DFT results

- C15 YbCo$_2$: DFT-r2SCAN unscreened Drude plasma energy 3.49 eV, lowest plasmon energy ħω_pl 14.66 eV, Q$_{LSP}$ (−ε′/ε″) at 633 nm 0.41, absorptance averaged over the solar spectrum in the opaque limit 35 %, visible light transmittance of a 10 nm film 22 %, average imaginary part of the interband relative permittivity (800–2500 nm) 52
- ScZr$_3$Ir$_2$ in Pmc2$_1$, No. 26: DFT-r2SCAN unscreened Drude plasma energy 2.85 eV, smallest principal Drude plasma energy ħω_p 2.58 eV, lowest plasmon energy ħω_pl 14.12 eV, absorptance averaged over the solar spectrum in the opaque limit 49 %, visible light transmittance of a 10 nm film 27 %, hyperbolic bandwidth 0.00 eV
- Hf$_2$MnFe in Fm-3m, No. 225: DFT-r2SCAN unscreened Drude plasma energy 5.45 eV, lowest plasmon energy ħω_pl 17.88 eV, absorptance averaged over the solar spectrum in the opaque limit 43 %, visible light transmittance of a 10 nm film 40 %, average imaginary part of the interband relative permittivity (800–2500 nm) 22
- Ag2Au5Zn5 in C2/m: DFT-r2SCAN unscreened Drude plasma energy 7.46 eV, smallest principal Drude plasma energy ħω_p 6.81 eV, Q$_{LSP}$ (−ε′/ε″) at 633 nm 1.5, absorptance averaged over the solar spectrum in the opaque limit 18 %, visible light transmittance of a 10 nm film 30 %, hyperbolic bandwidth 0.00 eV
- Ca2AuGe2 in C2/m: DFT-r2SCAN unscreened Drude plasma energy 3.21 eV, smallest principal Drude plasma energy ħω_p 2.15 eV, lowest plasmon energy ħω_pl 13.19 eV, absorptance averaged over the solar spectrum in the opaque limit 55 %, visible light transmittance of a 10 nm film 27 %, hyperbolic bandwidth 0.12 eV
- Ba2In3Ge in Cm: DFT-r2SCAN unscreened Drude plasma energy 2.52 eV, smallest principal Drude plasma energy ħω_p 1.85 eV, lowest plasmon energy ħω_pl 10.34 eV, absorptance averaged over the solar spectrum in the opaque limit 49 %, visible light transmittance of a 10 nm film 22 %, hyperbolic bandwidth 0.00 eV
- UAu$_2$Sn in I4/mmm, No. 139: DFT-r2SCAN unscreened Drude plasma energy 3.83 eV, smallest principal Drude plasma energy ħω_p 3.42 eV, lowest plasmon energy ħω_pl 13.34 eV, Q$_{LSP}$ (−ε′/ε″) at 633 nm 0.61, absorptance averaged over the solar spectrum in the opaque limit 36 %, visible light transmittance of a 10 nm film 26 %
- ScZrAu$_2$ in P4/mmm, No. 123: DFT-r2SCAN unscreened Drude plasma energy 4.22 eV, smallest principal Drude plasma energy ħω_p 3.97 eV, lowest plasmon energy ħω_pl 12.44 eV, Q$_{LSP}$ (−ε′/ε″) at 633 nm 0.53, absorptance averaged over the solar spectrum in the opaque limit 41 %, visible light transmittance of a 10 nm film 52 %
- Y4Pd15Sn in P4/mmm: DFT-r2SCAN unscreened Drude plasma energy 3.43 eV, smallest principal Drude plasma energy ħω_p 2.69 eV, lowest plasmon energy ħω_pl 9.47 eV, absorptance averaged over the solar spectrum in the opaque limit 48 %, visible light transmittance of a 10 nm film 21 %, hyperbolic bandwidth 0.00 eV
- Sc$_2$ZnGa$_2$ in P4/mbm, No. 127: DFT-r2SCAN unscreened Drude plasma energy 3.86 eV, smallest principal Drude plasma energy ħω_p 3.57 eV, lowest plasmon energy ħω_pl 14.04 eV, Q$_{LSP}$ (−ε′/ε″) at 633 nm 0.20, absorptance averaged over the solar spectrum in the opaque limit 43 %, visible light transmittance of a 10 nm film 26 %
- NiRh$_5$Ga$_4$ in P4/mmm, No. 123: DFT-r2SCAN unscreened Drude plasma energy 3.95 eV, smallest principal Drude plasma energy ħω_p 3.52 eV, lowest plasmon energy ħω_pl 19.43 eV, absorptance averaged over the solar spectrum in the opaque limit 44 %, visible light transmittance of a 10 nm film 21 %, hyperbolic bandwidth 0.00 eV
- Zn$_4$GaAl$_7$ in P-3m1, No. 164: DFT-r2SCAN unscreened Drude plasma energy 9.99 eV, smallest principal Drude plasma energy ħω_p 9.79 eV, lowest plasmon energy ħω_pl 14.94 eV, Q$_{LSP}$ (−ε′/ε″) at 633 nm 1.4, absorptance averaged over the solar spectrum in the opaque limit 11 %, visible light transmittance of a 10 nm film 8 %